r2SCAN+rVV10 predicts that MgGaAlTe4 [I-4] has a second-order elastic constant C11 of 45.3 GPa, a second-order elastic constant C12 of 19.4 GPa, a second-order elastic constant C13 of 27.8 GPa, a second-order elastic constant C33 of 47.8 GPa, a second-order elastic constant C44 of 26.0 GPa and a second-order elastic constant C66 of 20.4 GPa.
r2SCAN+rVV10 gives Al3CO2 [Imm2] an average volume per atom of 12.3 A^3/atom.